First-principles data

We ran r2SCAN meta-GGA on RuSbAs (Pmn21) and found that its elastic tensor component C$_{44}$ is 133 GPa, its elastic tensor component C$_{55}$ is 64.2 GPa and its elastic tensor component C$_{66}$ is 117 GPa. When intermetallic BaCa$_{2}$ (Immm, No. 71) is calculated with r2SCAN meta-GGA, the elastic tensor component C$_{44}$ is 13.3 GPa, the elastic tensor component C$_{55}$ is 2.5 GPa and the elastic tensor component C$_{66}$ is 13.8 GPa. We ran r2SCAN meta-GGA on intermetallic Cu$_{2}$AuGa (Pmmn, No. 59) and found that its elastic tensor component C$_{44}$ is 35.3 GPa, its elastic tensor component C$_{55}$ is 52.3 GPa and its elastic tensor component C$_{66}$ is 36.5 GPa. When Pd4Pt2Sn (C2/m) is calculated with r2SCAN meta-GGA, the elastic tensor component C$_{44}$ is 64.4 GPa, the elastic tensor component C$_{55}$ is 44.7 GPa, the elastic tensor component C$_{66}$ is 83.4 GPa, the elastic tensor component C$_{15}$ is -25.5 GPa, the elastic tensor component C$_{25}$ is 5.9 GPa and the elastic tensor component C$_{35}$ is 22.4 GPa. We ran r2SCAN meta-GGA on GdCuS2 (P21/c) and found that its elastic tensor component C$_{11}$ is 119 GPa, its elastic tensor component C$_{12}$ is 57.8 GPa, its elastic tensor component C$_{13}$ is 57.7 GPa, its elastic tensor component C$_{22}$ is 172 GPa, its elastic tensor component C$_{23}$ is 54.6 GPa and its elastic tensor component C$_{33}$ is 135 GPa. We ran r2SCAN meta-GGA on LaOS (I4/mmm, No. 139) and found that its elastic tensor component C$_{11}$ is 152 GPa, its elastic tensor component C$_{12}$ is 56.3 GPa, its elastic tensor component C$_{13}$ is 35.7 GPa, its elastic tensor component C$_{33}$ is 125 GPa, its elastic tensor component C$_{44}$ is 0.5 GPa and its elastic tensor component C$_{66}$ is 58.5 GPa. We ran r2SCAN+rVV10 on C$_{4}$H$_{4}$N$_{4}$Cl$_{2}$ (P2$_{1}$/c, No. 14) and found that its elastic tensor component C$_{11}$ is 20.9 GPa, its elastic tensor component C$_{12}$ is 11.6 GPa, its elastic tensor component C$_{13}$ is 4.5 GPa, its elastic tensor component C$_{22}$ is 23.2 GPa, its elastic tensor component C$_{23}$ is 8.2 GPa and its elastic tensor component C$_{33}$ is 60.6 GPa. When intermetallic Sr$_{4}$Cu$_{3}$Al (Pmm2, No. 25) is calculated with r2SCAN meta-GGA, the elastic tensor component C$_{44}$ is 19.6 GPa, the elastic tensor component C$_{55}$ is 16.4 GPa and the elastic tensor component C$_{66}$ is 14.5 GPa.